Computed values

r²SCAN+rVV10 run on orthorhombic GeLaSb [Cmcm, No. 63] finished: plasma energy = 4.35 eV, r.m.s. Fermi speed = 8.25 ×10⁵ m/s, electrical resistivity times electron MFP = 24.2 ×10⁻¹⁶ Ω m², ħω_p,min = 1.49 eV, largest principal value of ω_p = 5.74 eV, ρλ along the most favorable axis = 15.3 ×10⁻¹⁶ Ω m²
r2SCAN meta-GGA run on hexagonal O8SiSn6 [P63mc, No. 186] finished: calculated density = 5.23 g cm⁻³, energy relative to competing phases = 38 meV/atom, cohesive energy (E_coh) = 4.78 eV/atom
r2SCAN meta-GGA run on monoclinic IrLa4Sn2 [C2/m, No. 12] finished: intensity reflection coefficient at 450 nm = 46 %, intensity reflection coefficient at 550 nm = 46 %, intensity reflection coefficient at 633 nm = 51 %, intensity reflection coefficient at 650 nm = 51 %
r²SCAN+rVV10 run on triclinic C16H14N2O3 [P-1, No. 2] finished: ΔE_hull = 220 meV/atom, cohesive energy (E_coh) = 5.14 eV/atom, calculated density = 1.44 g cm⁻³
r²SCAN+rVV10 run on monoclinic AlAsCa2Ge [P21/m, No. 11], (010) surface plane, 12.7 Å film finished: surface ionization potential (IP) = 3.80 eV
r²SCAN+rVV10 run on glassy Al0.75Sc0.25O1.5 (remark: a learned potential made the glass) finished: Cahill-Pohl minimum thermal conductivity at room temperature = 1.4 W/(m K), Cahill–Pohl κ_min in the high-temperature limit = 1.8 W/(m K), longitudinal sound velocity v_l = 7.75 km s⁻¹, transverse sound velocity = 4.14 km s⁻¹
r2SCAN meta-GGA run on monoclinic Pd4ScSn [C2/m, No. 12] finished: interband ε_2 at 0.5 eV = 51, interband ε_2 at 0.75 eV = 35, interband ε_2 at 1 eV = 27, interband ε_2 at 1.25 eV = 19, interband ε_2 at 1.5 eV = 15, interband ε_2 at 2 eV = 14
r2SCAN meta-GGA run on amorphous Fe60Nb20Si20 (remark: a learned potential made the glass) finished: mass density (ρ) = 7.298 g cm⁻³, average coordination number = 12.4, mean bond length = 2.653 Å, formation energy E_f = -0.0808 eV/atom